GaAs0.3125Sb0.6875/AlAs0.625Sb0.375 on AlP0.375Sb0.625(001) by HSE06+SOC => conduction band step from the first layer to the second layer 0.183 eV, valence band step from the second layer to the first layer 0.676 eV, calculated Eg(first layer) 0.643 eV, calculated Eg(second layer) 1.502 eV
chalcopyrite BeSiAs2 (space group I-42d), electrons by HSE06+SOC => 600 K Seebeck coefficient when doped to 1e+18 carriers per cubic centimeter -587 μV K⁻¹, 600 K Seebeck coefficient when doped to 1e+19 carriers per cubic centimeter -390 μV K⁻¹, 600 K Seebeck coefficient when doped to 1e+20 carriers per cubic centimeter -202 μV K⁻¹, 600 K Seebeck coefficient when doped to 1e+21 carriers per cubic centimeter -73 μV K⁻¹